Calculated properties

ZrSeS in P3m1, trigonal by r2SCAN + SOC (remark: The undoped crystal's own electrons and holes change the coefficient by 10 μV/K or more up to 10¹⁹ per cm³ at 900 K, and the second set's often at heavier doping and lower temperature too. Those values hang on the gap, and on giving electrons and holes the same relaxation time. r2SCAN usually makes a gap too narrow. HSE06 gives these bands a gap of 1.19 eV) -> undoped Seebeck coefficient (600 K) 16 μV/K, undoped Seebeck coefficient (900 K) -8 μV/K
CuInZrSe$_{2}$S in Cmcm, orthorhombic by HSE06 + SOC -> undoped Seebeck coefficient (a, 600 K) -514 μV/K, undoped Seebeck coefficient (a, 900 K) -376 μV/K, undoped Seebeck coefficient (b, 600 K) 694 μV/K, undoped Seebeck coefficient (b, 900 K) 515 μV/K, undoped Seebeck coefficient (c, 600 K) 618 μV/K, undoped Seebeck coefficient (c, 900 K) 493 μV/K
Ag$_{2}$PdO$_{2}$ in Immm, orthorhombic by r2SCAN + SOC (remark: The undoped crystal's own electrons and holes change the coefficient by 10 μV/K or more up to 10¹⁸ per cm³ at 300 K, up to 10²⁰ at 600 K and up to 10²⁰ at 900 K, and the second set's often at heavier doping and lower temperature too. Those values, of which some even have their sign reversed, hang on the gap, and on giving electrons and holes the same relaxation time. r2SCAN usually makes a gap too narrow. HSE06 gives these bands a gap of 1.10 eV) -> undoped Seebeck coefficient (a, 300 K) 215 μV/K, undoped Seebeck coefficient (a, 600 K) 57 μV/K, undoped Seebeck coefficient (a, 900 K) -12 μV/K, undoped Seebeck coefficient (b, 300 K) -168 μV/K, undoped Seebeck coefficient (b, 600 K) -94 μV/K, undoped Seebeck coefficient (b, 900 K) -63 μV/K
SrLa$_{2}$Ta$_{2}$N$_{6}$ in I4/mmm, tetragonal by HSE06 + SOC -> undoped Seebeck coefficient (a, 600 K) -149 μV/K, undoped Seebeck coefficient (a, 900 K) -127 μV/K